DFT results

Ag2CdSiTe2Se2 (space group Fmm2); HSE06 with spin–orbit coupling; undoped conductivity over relaxation time (a, 600 K) 0.00084 ×10¹⁸ per Ω m s; undoped conductivity over relaxation time (a, 900 K) 0.031 ×10¹⁸ per Ω m s; undoped conductivity over relaxation time (b, 600 K) 0.00056 ×10¹⁸ per Ω m s; undoped conductivity over relaxation time (b, 900 K) 0.020 ×10¹⁸ per Ω m s; undoped conductivity over relaxation time (c, 600 K) 0.00050 ×10¹⁸ per Ω m s; undoped conductivity over relaxation time (c, 900 K) 0.018 ×10¹⁸ per Ω m s
CdHg3STe3 (space group Amm2); DFT (r2SCAN); lowest optical phonon at the zone centre (negative if imaginary) 12.19 cm⁻¹